Computed values

Mg4Sn2Bi (P21/m) / r2SCAN / energy above hull: 163 meV/atom / cohesive energy: 2.33 eV/atom / states at Fermi level: 0.41 per eV per atom / unenhanced Sommerfeld coefficient: 6.79 mJ/(mol K²) / density: 5.20 g/cm³ / formation energy with spin-orbit coupling: -0.090 eV/atom
V3Al7 (C2/m) / r2SCAN / energy above hull: 75 meV/atom / cohesive energy: 4.17 eV/atom / states at Fermi level: 0.45 per eV per atom / unenhanced Sommerfeld coefficient: 10.6 mJ/(mol K²) / density: 3.89 g/cm³